First-principles data

Calculations on Ge3(PO4)F3 (P1) with DFT-r2SCAN (remark: signs depend on the cell's orientation) yield a linear EO (Pockels) coefficient r13 of 3.76 pm/V, a linear EO (Pockels) coefficient r31 of 2.74 pm/V, a linear EO (Pockels) coefficient r62 of -2.48 pm/V, a linear EO (Pockels) coefficient r42 of 2.10 pm/V, a linear EO (Pockels) coefficient r11 of -2.09 pm/V and a linear EO (Pockels) coefficient r12 of 2.00 pm/V.
Calculations on Ba8In8O19 (Cm) with DFT-r2SCAN (remark: signs depend on the cell's orientation) yield a linear EO (Pockels) coefficient r53 of -0.98 pm/V, a linear EO (Pockels) coefficient r42 of 0.91 pm/V, a linear EO (Pockels) coefficient r11 of -0.51 pm/V and a linear EO (Pockels) coefficient r62 of 0.37 pm/V.
Calculations on BaAu₂GeSe₃S (P1, No. 1) with r2SCAN and r2SCAN+rVV10 (remark: signs depend on the cell's orientation) yield a linear EO (Pockels) coefficient r51 of -0.58 pm/V, a linear EO (Pockels) coefficient r13 of 0.47 pm/V, a linear EO (Pockels) coefficient r52 of -0.40 pm/V, a linear EO (Pockels) coefficient r41 of 0.15 pm/V, a linear EO (Pockels) coefficient r33 of 0.12 pm/V and a linear EO (Pockels) coefficient r23 of 0.01 pm/V.
With DFT-r2SCAN, we obtain for In(NO₃)₃ (Cc, No. 9) (remark: signs depend on the cell's orientation) a linear EO (Pockels) coefficient r33 of 3.97 pm/V, a linear EO (Pockels) coefficient r42 of 0.97 pm/V, a linear EO (Pockels) coefficient r23 of 0.96 pm/V, a linear EO (Pockels) coefficient r11 of 0.83 pm/V, a linear EO (Pockels) coefficient r62 of 0.71 pm/V and a linear EO (Pockels) coefficient r21 of 0.56 pm/V.
With r2SCAN and r2SCAN+rVV10, we obtain for the aluminum selenide AlSe (P-6m2, No. 187) (remark: signs depend on the cell's orientation) a linear EO (Pockels) coefficient r22 of 1.18 pm/V.
Calculations on the indium gallium nitride InGa₂N₃ (Cmc2₁, No. 36) with DFT-r2SCAN (remark: signs depend on the cell's orientation) yield a linear EO (Pockels) coefficient r33 of -1.29 pm/V, a linear EO (Pockels) coefficient r13 of 0.90 pm/V, a linear EO (Pockels) coefficient r23 of 0.56 pm/V, a linear EO (Pockels) coefficient r51 of 0.53 pm/V and a linear EO (Pockels) coefficient r42 of 0.20 pm/V.
Calculations on the sodium calcium indium phosphide Na₃Ca₃InP₄ (P6₃mc, No. 186) with DFT-r2SCAN (remark: signs depend on the cell's orientation) yield a linear EO (Pockels) coefficient r13 of 3.47 pm/V, a linear EO (Pockels) coefficient r51 of 2.48 pm/V and a linear EO (Pockels) coefficient r33 of -1.21 pm/V.
Calculations on the lead zirconium titanium oxide Pb₂ZrTiO₆ (Cm, No. 8) with DFT-r2SCAN (remark: signs depend on the cell's orientation) yield a linear EO (Pockels) coefficient r42 of -3.82 pm/V, a linear EO (Pockels) coefficient r51 of 3.64 pm/V, a linear EO (Pockels) coefficient r62 of 1.17 pm/V and a linear EO (Pockels) coefficient r21 of 0.50 pm/V.
Calculations on the magnesium zinc tin fluoride MgZnSnF₆ (P312, No. 149) with DFT-r2SCAN (remark: signs depend on the cell's orientation) yield a linear EO (Pockels) coefficient r22 of 0.55 pm/V and a linear EO (Pockels) coefficient r41 of -0.18 pm/V.
Calculations on BaGa₂SiSe₆ (P1, No. 1) with r2SCAN and r2SCAN+rVV10 (remark: signs depend on the cell's orientation) yield a linear EO (Pockels) coefficient r21 of 1.82 pm/V, a linear EO (Pockels) coefficient r62 of 1.79 pm/V, a linear EO (Pockels) coefficient r32 of 1.56 pm/V, a linear EO (Pockels) coefficient r23 of -1.00 pm/V, a linear EO (Pockels) coefficient r42 of -0.96 pm/V and a linear EO (Pockels) coefficient r51 of 0.77 pm/V.
With r2SCAN and r2SCAN+rVV10, we obtain for AsS₅F (P1, No. 1) (remark: signs depend on the cell's orientation) a linear EO (Pockels) coefficient r31 of -3.12 pm/V, a linear EO (Pockels) coefficient r53 of -3.06 pm/V, a linear EO (Pockels) coefficient r51 of -2.09 pm/V, a linear EO (Pockels) coefficient r33 of -2.08 pm/V, a linear EO (Pockels) coefficient r32 of 1.97 pm/V and a linear EO (Pockels) coefficient r13 of -1.20 pm/V.
With DFT-r2SCAN, we obtain for half-Heusler LiZnN (remark: signs depend on the cell's orientation) a linear EO (Pockels) coefficient r41 of 5.01 pm/V.
With r2SCAN and r2SCAN+rVV10, we obtain for Zr₂Se₃S₃ (Pm, No. 6) (remark: signs depend on the cell's orientation) a linear EO (Pockels) coefficient r62 of 0.16 pm/V, a linear EO (Pockels) coefficient r21 of 0.09 pm/V, a linear EO (Pockels) coefficient r23 of -0.05 pm/V and a linear EO (Pockels) coefficient r42 of 0.03 pm/V.
Calculations on wurtsalt ZnZrN₂ with DFT-r2SCAN (remark: signs depend on the cell's orientation) yield a linear EO (Pockels) coefficient r22 of 2.23 pm/V, a linear EO (Pockels) coefficient r51 of 1.73 pm/V, a linear EO (Pockels) coefficient r13 of -0.72 pm/V and a linear EO (Pockels) coefficient r33 of 0.41 pm/V.
With DFT-r2SCAN, we obtain for the bismuth aluminum oxide BiAlO₃ (R3m, No. 160) (remark: signs depend on the cell's orientation) a linear EO (Pockels) coefficient r51 of 16.7 pm/V, a linear EO (Pockels) coefficient r13 of 9.22 pm/V, a linear EO (Pockels) coefficient r33 of 7.30 pm/V and a linear EO (Pockels) coefficient r22 of -6.41 pm/V.
With r2SCAN and r2SCAN+rVV10, we obtain for CdTe (P6422) (remark: signs depend on the cell's orientation) a linear EO (Pockels) coefficient r41 of 1.46 pm/V.